DFT results

MACE-MPA-0 (machine-learned potential) predicts that AlGa₂N₃ (P3̄m1, no. 164) has a cell volume V (Z = 1) of 55.61 Å³ and a volume per atom of 9.268 Å³. r²SCAN+rVV10 gives CsYZn2Se4 (C2/m) a unit cell volume of 473.3 Å³, a number of atoms in the cell of 16 and a volume per atom of 29.58 Å³. GFN1-xTB (tight binding) predicts that W₂TiMoSe₈ (Pmm2, no. 25) (remark: doubtful: it relaxed to a cell whose proportions differ from the given one's by over 8%) has a unit cell volume of 227.8 Å³, a number of formula units Z of 1 and a volume per atom of 18.99 Å³. PET-OMat-S (machine-learned potential) predicts that HfTi₂N₃ (I4/mmm, no. 139) has a unit cell volume (12 atoms) of 125.3 Å³. MACE-MPA-0 (machine-learned potential) predicts that Hf₂ZrTiO₈ (P4̄2m, no. 111) has a unit cell volume of 132.5 Å³ and a number of formula units Z of 1. r²SCAN gives La₄SnAsTe₂ (P2/m, no. 10) a cell volume V (Z = 1) of 270.0 Å³. revPBE gives InCuO (Cmme, no. 67) a unit cell volume (Z = 4) of 230.1 Å³. r²SCAN predicts that ZrP₂S₆ (P4₂/m, no. 84) has a cell volume V (Z = 2) of 441.4 Å³ and a volume per atom of 24.52 Å³. r²SCAN gives Zr₂Ir₂Au (P4/mbm, no. 127) a volume of the unit cell of 183.2 Å³ and a number of atoms in the cell of 10. SG4 gives Pb₃HgSnTe₅ (R3m, no. 160) a unit cell volume (hexagonal axes, 30 atoms) of 937.7 Å³. PET-OMat-S (machine-learned potential) gives Y2SnC (R-3m) a cell volume (hexagonal axes, Z = 3) of 270.9 Å³. r²SCAN predicts that L21 Cu₂TiAl has a conventional cell volume of 213.9 Å³ and a number of formula units Z of 4. r²SCAN predicts that HfZr₂TiN₄ (Cmmm, no. 65) has a cell volume of 182.3 Å³, a number of formula units Z of 2 and a volume per atom of 11.39 Å³. PET-OMat-S (machine-learned potential) gives zinc-blende GaP (F-43m) a unit cell volume of 167.0 Å³ and a number of formula units Z of 4. r²SCAN+rVV10 predicts that Fr₂NaYCl₆ (Fm3̄m, no. 225) has a unit cell volume (40 atoms) of 1226 Å³. GFN1-xTB (tight binding) gives NbPt₃S₆Se₂ (P2/m, no. 10) a unit-cell volume (12 atoms) of 205.5 Å³.